r²SCAN predicts that hexagonal CsYO₂ (#186) has a unit cell volume of 148.6 Å³ and a number of formula units Z of 2.

r²SCAN gives tetragonal CrRuIr₂ (#123) a unit-cell volume (Z = 1) of 54.76 Å³ and a volume per atom of 13.69 Å³.